First-principles data

Within r²SCAN, monoclinic In2Cu2Se3S (C2) is found to have a hole mass (at 19° from the normal to the ab plane) of 0.71 m_e, a hole mass (along b) of 0.92 m_e and a hole mass (at 19° from a) of 1.1 m_e. Within r²SCAN, orthorhombic intermetallic PtRhCuAl3 (Pmm2) (lattice parameters set to PtAgCuAl3 values) is found to have a mean distance to the nearest neighbour of 2.518 Å and a mean distance from the Rh site to its 10 nearest neighbours of 2.803 Å. cubic cesium potassium iridium fluoride (Cs2KIrF6) (Fm-3m) was studied in r²SCAN shifted to the HSE06 gap, where its onset of direct absorption at 10 per μm equals 8.94 eV, its direct absorption at 589 nm equals 0.00 per μm and its efficiency of an ideal solar cell 0.5 μm thick by direct absorption equals 0.0 %. a-B0.58Si0.24Y0.18O0.76N0.573 was studied in r²SCAN+rVV10 (remark: a learned potential made the glass), where its electronic dielectric constant equals 3.21 and its static dielectric constant equals 7.76. hexagonal potassium niobium fluoride (K3NbF8) (P63mc) was studied in r²SCAN shifted to the HSE06 gap, where its refractive index at long wavelengths equals 1.50, its electronic permittivity equals 2.26, its refractive index at 589 nm equals 1.52, its birefringence at long wavelengths equals 0.009, its birefringence at 589 nm equals 0.009 and its Abbe number equals 67. monoclinic rhodium tin telluride (Rh3SnTe5) (P2/m) was studied in r²SCAN, where its states at Fermi level with spin-orbit coupling equals 0.38 per eV per atom. Within r²SCAN+rVV10 with HSE06 band edges, a Sb2S3(100) (Pnma)/CdP2(100) (Pna21) heterostructure is found to have a valence offset (film less substrate) of -0.73 eV and a conduction offset (film less substrate) of -1.06 eV. tetragonal hafnium antimonide (Hf2Sb) (P4/nmm) was studied in GGA-PBEsol, where its volume equals 21.3 Å³/atom.